Calculated properties

At the r²SCAN level, Cr$_{3}$Ni (space group Pm$\bar{3}$n) shows a unit cell volume (Z = 2) of 87.98 Å³ and a volume per atom of 11.00 Å³.
At the r²SCAN level, Sr2Ir3CuAs4 (space group P-4m2) shows a unit cell volume of 189.5 Å³ and a number of formula units Z of 1.
At the GGA-PBEsol level, ordered Ga$_{0.25}$Al$_{0.75}$P$_{0.5}$As$_{0.5}$ (space group Pm) shows a unit cell volume of 172.7 Å³ and a number of atoms in the cell of 8.
At the r²SCAN level, beta-BaHfP$_{2}$O$_{8}$ shows a unit cell volume of 178.7 Å³ and a number of atoms in the cell of 12.